First-principles data

| formula | symmetry | system | theory | HSE06 mean hole effective mass mh* [m₀] |
|---|---|---|---|---|
| Tl2LaBr5 | Pnma, orthorhombic | carriers: holes | HSE06 with spin-orbit coupling where it matters, averaged at 300 K | 0.58 |
| chalcopyrite MgSiAs2 | I-42d | - | HSE06 with spin-orbit coupling where it matters, averaged at 300 K, over all directions | 0.38 |